DFT results

DFT-PBE run on C1 Ge1 Si1 Ta1 (space group R3m) finished: conventional cell volume (hexagonal axes) = 203.6 Å³, number of formula units Z = 3
rigid-ion Morse (force field) run on Ca1 O3 Ti1 (space group Imma) finished: conventional cell volume (20 atoms) = 225.6 Å³